First-principles data

Hf2ZrP (space group Cmcm)
functional: DFT-r2SCAN
total magnetic moment: 0.00 μB/formula unit

Y₂GaN₃ (space group C2/c)
functional: DFT-r2SCAN
total spin moment: 0.00 μB/formula unit

Th₃₁Zr (space group Pm-3m)
functional: DFT-r2SCAN
total magnetic moment: 0.00 μB/formula unit

Cs₂₄O₇Te₄ (space group Pm)
functional: r2SCAN+rVV10
magnetic moment: 0.00 μB per formula unit

Co₃Sn₂Si (space group P6/mmm)
functional: DFT-r2SCAN
net magnetisation: 0.00 μB per formula unit

CrPSe₃ (space group C2/m)
functional: r2SCAN+rVV10
remark: the magnetic order is undecided
net magnetic moment per f.u.: 3.0 μB

Ag₁₆Sn₇TcTe₈S₁₆ (space group Fmm2)
functional: r2SCAN+rVV10
net magnetic moment per f.u.: 0.00 μB

Cs₂TlYF₆ (space group Fm-3m)
functional: DFT-r2SCAN
net moment: 0.00 μB/formula unit

Ru₃PdAl₄ (space group Pmmm)
functional: DFT-r2SCAN
net magnetic moment: 0.00 μB/formula unit

W3Re (space group Cmmm)
functional: DFT-r2SCAN
net magnetic moment per f.u.: 0.00 μB

GdBiNb₂O₈ (space group C2)
functional: DFT-r2SCAN
remark: the magnetic order is undecided
magnetic moment: 7.00 μB/formula unit

InGa₃O₆ (space group P-1)
functional: DFT-HSE06
net moment per formula unit: 0.00 μB